Calculated properties

Q: What does r²SCAN+U with the gap of HSE06, with independent particles give for Cu5(SeO3)4Cl2 [P21/c]?
A: The film's extinction coefficient k at 248 nm is 0.42 and the film's refractive index n at 248 nm is 1.93.

Q: What does r²SCAN, with independent particles give for Y6MnTe2 [P-62m]?
A: The film's extinction coefficient k at 248 nm is 1.93 and the film's refractive index n at 248 nm is 1.91.